{"formula": "(001) SbVO4 surface", "sg": "P21/c", "case": "film 7.7 angstroms in thickness", "xc": "HSE06", "remark": "not the ground state; doubtful: it includes the strain energy of another functional's geometry", "γ_surf [J m⁻²]": 1.34}
{"formula": "InGa7As8", "sg": "F-43m", "xc": "r2SCAN", "electron band mass [m_0]": 0.05}
{"formula": "ScPdGa", "sg": "Pnma", "xc": "r2SCAN", "superconducting energy gap [meV]": 0.23, "spread in the pairing gap Δ [%]": 57, "London length λ_L [nm]": 54, "coherence length [nm]": 310, "renormalized Sommerfeld coefficient γ_0(1 + λ_ep) [mJ/(K² mol of formula units)]": 5.2, "total DOS at the Fermi level (both spins) [per eV per atom]": 0.45}
{"formula": "Li6AsS5At", "sg": "P1", "xc": "r2SCAN shifted to the HSE06 gap", "theoretical E_onset − E_g [eV]": 1.08, "E_onset (direct absorption, α = 10/μm) [eV]": 4.03, "direct contribution to the absorption coefficient at 589 nm [per μm]": 0.00, "limiting efficiency of a 0.5-micrometre-thick solar cell based on the direct absorption spectrum [%]": 6.1}